compound & symmetry & theory & result \\
\hline
Ru$_{2}$HfY & P4/mmm & r²SCAN & distance to the convex hull 6 meV per atom; crystal binding energy relative to isolated atoms 6.37 eV atom⁻¹; electronic DOS g(E$_{F}$) 0.38 per eV per atom; bare Sommerfeld coefficient 3.60 mJ/(mol K²); mass density 10.76 g/cm³; DFT+SOC formation energy -0.601 eV atom⁻¹ \\
Al$_{2}$CuBa & Cmcm & r²SCAN & distance to the convex hull 0.0 meV per atom; crystal binding energy relative to isolated atoms 3.60 eV atom⁻¹; electronic DOS g(E$_{F}$) 0.47 per eV per atom; bare Sommerfeld coefficient 4.44 mJ/(mol K²); mass density 4.45 g/cm³ \\
Pt$_{2}$IrCr & P4mm & r²SCAN & distance to the convex hull 77 meV per atom; crystal binding energy relative to isolated atoms 5.73 eV atom⁻¹; electronic DOS g(E$_{F}$) 0.76 per eV per atom; bare Sommerfeld coefficient 7.16 mJ/(mol K²); mass density 18.28 g/cm³; DFT+SOC formation energy -0.223 eV atom⁻¹ \\
Bi$_{2}$Ca$_{4}$O$_{9}$ & P$\bar{3}$c1 & r²SCAN & average atomic volume at room temperature 14.62 Å^3/atom; density ρ at room temperature 5.47 g/cm³; bulk modulus without zero-point or thermal effects 109 GPa; inverse compressibility at 0 K 106 GPa; inverse compressibility at room temperature 104 GPa; isobaric heat capacity at room temperature 308 J/(mol K) \\
Zn$_{3}$Ni$_{12}$Hf & P4/mmm & r²SCAN & distance to the convex hull 23 meV per atom; crystal binding energy relative to isolated atoms 4.36 eV atom⁻¹; electronic DOS g(E$_{F}$) 0.63 per eV per atom; bare Sommerfeld coefficient 23.7 mJ/(mol K²); mass density 9.80 g/cm³; DFT+SOC formation energy -0.198 eV atom⁻¹ \\
Ag$_{4}$IrMg$_{5}$ & P4/mmm & r²SCAN & distance to the convex hull 2 meV per atom; crystal binding energy relative to isolated atoms 2.96 eV atom⁻¹; electronic DOS g(E$_{F}$) 0.29 per eV per atom; bare Sommerfeld coefficient 6.9 mJ/(mol K²); mass density 7.16 g/cm³; DFT+SOC formation energy -0.243 eV atom⁻¹ \\
TiSc$_{4}$N$_{5}$ & I4/mmm & r²SCAN & distance to the convex hull 15 meV per atom; crystal binding energy relative to isolated atoms 6.60 eV atom⁻¹; electronic DOS g(E$_{F}$) 0.15 per eV per atom; bare Sommerfeld coefficient 3.6 mJ/(mol K²); mass density 4.52 g/cm³ \\
Ga$_{9}$ScY$_{2}$ & P4/mmm & r²SCAN & distance to the convex hull 39 meV per atom; crystal binding energy relative to isolated atoms 3.68 eV atom⁻¹; electronic DOS g(E$_{F}$) 0.42 per eV per atom; bare Sommerfeld coefficient 11.8 mJ/(mol K²); mass density 6.38 g/cm³ \\